Simulation summary

1. HfSeS (space group P3m1), electrons: HSE06 + spin-orbit coupling 900 K Seebeck coefficient when doped to 1e+18 carriers per cubic centimeter -744 μV/K, 900 K Seebeck coefficient when doped to 1e+19 carriers per cubic centimeter -552 μV/K, 900 K Seebeck coefficient when doped to 1e+20 carriers per cubic centimeter -355 μV/K, 900 K Seebeck coefficient when doped to 1e+21 carriers per cubic centimeter -167 μV/K
2. AgMg2AlTe4 (space group I-42m, No. 121), mobile electrons: HSE06 + spin-orbit coupling 900 K Seebeck coefficient when doped to 1e+18 carriers per cubic centimeter -446 μV/K, 900 K Seebeck coefficient when doped to 1e+19 carriers per cubic centimeter -261 μV/K, 900 K Seebeck coefficient when doped to 1e+20 carriers per cubic centimeter -155 μV/K
3. Zn3InGaO6 (space group R3m, No. 160), holes: HSE06 + spin-orbit coupling 900 K Seebeck coefficient when doped to 1e+18 carriers per cubic centimeter 745 μV/K, 900 K Seebeck coefficient when doped to 1e+19 carriers per cubic centimeter 547 μV/K, 900 K Seebeck coefficient when doped to 1e+20 carriers per cubic centimeter 349 μV/K, 900 K Seebeck coefficient when doped to 1e+21 carriers per cubic centimeter 162 μV/K
4. hexagonal Ge2Sb2Te5 (space group P-3m1), holes: HSE06 + spin-orbit coupling 900 K Seebeck coefficient when doped to 1e+19 carriers per cubic centimeter 258 μV/K, 900 K Seebeck coefficient when doped to 1e+20 carriers per cubic centimeter 228 μV/K